We ran r²SCAN on Y2Ru2O7 in Fd-3m and found that its vibrational entropy at 50 K is 10 J/(mol K), its vibrational entropy at 100 K is 45 J/(mol K), its vibrational entropy at 200 K is 130 J/(mol K), its vibrational entropy at 298 K is 205 J/(mol K), its vibrational entropy at 600 K is 371 J/(mol K) and its vibrational entropy at 1000 K is 505 J/(mol K).
We ran r²SCAN on Pd3GeAs in No. 26 and found that its energy above the hull (EAH) is 106 meV/atom, its E_coh is 4.16 eV per atom, its density of states at the Fermi level is 0.36 per eV per atom, its unrenormalised electronic heat capacity coefficient is 4.30 mJ/(mol K²) and its theoretical density is 8.76 g/cm³.
We ran PBEsol on Zr2S in No. 164 and found that its lowest q = 0 optical phonon frequency ν_opt (minus sign if imaginary) is 127.1 1/cm, its average linear thermal expansion coefficient at room temperature is 6.678 ×10⁻⁶ K⁻¹, its linear thermal expansion coefficient perpendicular to the c axis at room temperature is 4.338 ×10⁻⁶ K⁻¹, its linear thermal expansion coefficient parallel to the c axis at room temperature is 11.36 ×10⁻⁶ K⁻¹, its Grüneisen γ(300 K) is 1.314 and its Cp at room temperature is 69.21 J/(mol K).
When Pd3CuAu2 in No. 65 is calculated with r²SCAN, the energy above the hull (EAH) is 22 meV/atom, the E_coh is 3.93 eV per atom, the density of states at the Fermi level is 0.49 per eV per atom, the unrenormalised electronic heat capacity coefficient is 6.84 mJ/(mol K²), the theoretical density is 14.11 g/cm³ and the formation energy with SOC is -0.101 eV per atom.
We ran PBEsol+DMFT on W2TiTe6 in No. 187 and found that its γel is 5.499 mJ/(mol K²).
When WFe5Al2 in No. 139 is calculated with r²SCAN, the energy above the hull (EAH) is 148 meV/atom, the E_coh is 4.84 eV per atom, the density of states at the Fermi level is 0.64 per eV per atom, the unrenormalised electronic heat capacity coefficient is 12.00 mJ/(mol K²), the theoretical density is 8.48 g/cm³ and the formation energy with SOC is -0.027 eV per atom.
When MnGeTeO6 in P-31c is calculated with PET-OMat, harmonic, on a structure that the potential relaxed and DFT didn't, the upper-to-lower edge frequency ratio of the lowest phonon band gap (machine-learning potential, 1 if no gap) is 1.07, the zero-point vibrational energy (ZPVE) from a machine-learning interatomic potential is 70.6 meV/atom and the MLIP vibrational entropy S_vib at 298 K is 160.2 J/(mol K).
We ran PBEsol+DMFT on La2NiCuGe2(11-20) in No. 187 (4.2 Å film) and found that its γel is 20.718 mJ/(mol K²).
We ran PBEsol+DMFT on Ni8CuRhAl10 in No. 139 (+3% biaxial strain in the (001) plane) and found that its γel is 21.04 mJ/(mol K²).
We ran r²SCAN on Mg2V4O9 in No. 15 and found that its energy above the hull (EAH) is 23 meV/atom, its E_coh is 5.92 eV per atom, its density of states at the Fermi level is 0.24 per eV per atom, its unrenormalised electronic heat capacity coefficient is 8.5 mJ/(mol K²) and its theoretical density is 4.44 g/cm³.
We ran r²SCAN on YScZn in No. 194 and found that its energy above the hull (EAH) is 40 meV/atom, its E_coh is 3.45 eV per atom, its density of states at the Fermi level is 0.24 per eV per atom, its unrenormalised electronic heat capacity coefficient is 1.74 mJ/(mol K²) and its theoretical density is 4.82 g/cm³.
We ran r²SCAN on B2 PdZn and found that its energy above the hull (EAH) is 11 meV/atom, its E_coh is 3.37 eV per atom, its density of states at the Fermi level is 0.39 per eV per atom, its unrenormalised electronic heat capacity coefficient is 1.82 mJ/(mol K²) and its theoretical density is 10.25 g/cm³.
When MnAgAu2 in No. 123 is calculated with r²SCAN, the energy above the hull (EAH) is 27 meV/atom, the E_coh is 3.44 eV per atom, the density of states at the Fermi level is 0.31 per eV per atom, the unrenormalised electronic heat capacity coefficient is 2.96 mJ/(mol K²), the theoretical density is 13.59 g/cm³ and the formation energy with SOC is -0.207 eV per atom.
We ran PBEsol on In2SSe2 in No. 44 and found that its lowest q = 0 optical phonon frequency ν_opt (minus sign if imaginary) is 53.54 1/cm, its average linear thermal expansion coefficient at room temperature is 10.91 ×10⁻⁶ K⁻¹, its Grüneisen γ(300 K) is 0.528, its Cp at room temperature is 118.75 J/(mol K) and its standard entropy at 298.15 K is 199.90 J/(mol K).
When YPt5Al2 in I4/mmm is calculated with r²SCAN, the vibrational entropy at 50 K is 35.2 J/(mol K), the vibrational entropy at 100 K is 105.6 J/(mol K), the vibrational entropy at 200 K is 212.8 J/(mol K), the vibrational entropy at 298 K is 285.6 J/(mol K), the vibrational entropy at 600 K is 420.0 J/(mol K) and the vibrational entropy at 1000 K is 520.8 J/(mol K).
When Rh2GeSi in P21/m is calculated with r²SCAN, the energy above the hull (EAH) is 6 meV/atom, the E_coh is 5.56 eV per atom, the density of states at the Fermi level is 0.41 per eV per atom, the unrenormalised electronic heat capacity coefficient is 3.88 mJ/(mol K²) and the theoretical density is 8.86 g/cm³.
When ZrTaNb2 in No. 225 is calculated with r²SCAN, the lowest q = 0 optical phonon frequency ν_opt (minus sign if imaginary) is 99.23 1/cm, the average linear thermal expansion coefficient at room temperature is 8.783 ×10⁻⁶ K⁻¹, the Grüneisen γ(300 K) is 1.853, the Cp at room temperature is 102.80 J/(mol K) and the standard entropy at 298.15 K is 169.48 J/(mol K).
We ran PBEsol+DMFT on V4N3 in No. 139 and found that its γel is 16.779 mJ/(mol K²).
When ScRuZn2 in No. 139 is calculated with PBEsol+DMFT, the γel is 3.644 mJ/(mol K²).
When CaVO2 in No. 166 is calculated with r2SCAN+U, the vibrational entropy at 50 K is 1.6 J/(mol K), the vibrational entropy at 100 K is 11.2 J/(mol K), the vibrational entropy at 200 K is 42.4 J/(mol K), the vibrational entropy at 298 K is 71.2 J/(mol K), the vibrational entropy at 600 K is 132.8 J/(mol K) and the vibrational entropy at 1000 K is 182.0 J/(mol K).
We ran r²SCAN on LiCu2AsS4 in No. 121 and found that its vibrational entropy at 50 K is 24.8 J/(mol K), its vibrational entropy at 100 K is 75.2 J/(mol K), its vibrational entropy at 200 K is 165.6 J/(mol K), its vibrational entropy at 298 K is 233.6 J/(mol K), its vibrational entropy at 600 K is 364.8 J/(mol K) and its vibrational entropy at 1000 K is 464.8 J/(mol K).
We ran r²SCAN on Hf2PdGa in No. 38 and found that its energy above the hull (EAH) is 54 meV/atom, its E_coh is 5.51 eV per atom, its density of states at the Fermi level is 0.79 per eV per atom, its unrenormalised electronic heat capacity coefficient is 7.40 mJ/(mol K²), its theoretical density is 11.99 g/cm³ and its formation energy with SOC is -0.592 eV per atom.
We ran r2SCAN+rVV10 on ordered In0.5Ga0.5Bi in No. 122 and found that its energy above the hull (EAH) is 6 meV/atom, its E_coh is 2.71 eV per atom, its density of states at the Fermi level is 0.03 per eV per atom, its unrenormalised electronic heat capacity coefficient is 0.16 mJ/(mol K²), its theoretical density is 7.25 g/cm³ and its formation energy with SOC is 0.001 eV per atom.
When tetragonal diiron boride (Fe2B) in No. 140 (at 4 GPa) is calculated with PBEsol+DMFT, the γel is 41.07 mJ/(mol K²). Measurements on Fe2B (I4/mcm) at ambient pressure find a Sommerfeld coefficient of 10.641 mJ/(mol K²).
We ran r²SCAN on Ca2PtAlO6 in No. 14 and found that its heat capacity Cv at 50 K is 18 J/(mol K), its heat capacity Cv at 100 K is 68 J/(mol K), its heat capacity Cv at 200 K is 149 J/(mol K), its heat capacity Cv at 298 K is 191 J/(mol K), its heat capacity Cv at 600 K is 232 J/(mol K) and its heat capacity Cv at 1000 K is 243 J/(mol K).
We ran r²SCAN on SrNb2As2 in I4/mmm and found that its energy above the hull (EAH) is 55 meV/atom, its E_coh is 4.95 eV per atom, its density of states at the Fermi level is 0.39 per eV per atom, its unrenormalised electronic heat capacity coefficient is 4.60 mJ/(mol K²) and its theoretical density is 6.34 g/cm³.
We ran PBEsol+DMFT on NbIr(101) in No. 123 (4.6 Å film) and found that its γel is 4.794 mJ/(mol K²).
When Ta3V3C in No. 227 is calculated with first-order quasi-harmonic phonons in HSE06 (with r2SCAN's k-mesh correction), the HSE06 direction-averaged linear CTE at room temperature is 3.6 ×10⁻⁶ K⁻¹, the HSE06 average coefficient of linear thermal expansion between 300 and 1000 K is 3.9 ×10⁻⁶ K⁻¹, the HSE06 Grüneisen parameter γ at room temperature is 1.03, the thermal pressure coefficient γV at room temperature calculated with HSE06 is 2.62 MPa/K, the KR (300 K, HSE06) is 240.7 GPa and the specific heat at constant pressure at room temperature calculated with HSE06 is 152.6 J/(mol K).
We ran r²SCAN on ScGaAl2O6 in No. 15 and found that its vibrational entropy at 50 K is 4 J/(mol K), its vibrational entropy at 100 K is 25 J/(mol K), its vibrational entropy at 200 K is 86 J/(mol K), its vibrational entropy at 298 K is 145 J/(mol K), its vibrational entropy at 600 K is 287 J/(mol K) and its vibrational entropy at 1000 K is 406 J/(mol K).
We ran PBEsol+DMFT on NiSnGe in No. 216 and found that its γel is 3.009 mJ/(mol K²).
When Ti3VN4 in Pm-3m is calculated with r²SCAN, the volume V at room temperature is 9.49 Å3/atom, the ρ(300 K) is 5.48 g/cm³, the bulk modulus K0 in the static approximation is 287 GPa, the bulk modulus K at T = 0 K is 280 GPa, the bulk modulus K at room temperature is 277 GPa and the constant-pressure heat capacity at room temperature is 151.2 J/(mol K).
We ran r²SCAN on LaCo2Ga3 in No. 63 and found that its energy above the hull (EAH) is 32 meV/atom, its E_coh is 4.09 eV per atom, its density of states at the Fermi level is 0.31 per eV per atom, its unrenormalised electronic heat capacity coefficient is 4.44 mJ/(mol K²) and its theoretical density is 7.66 g/cm³.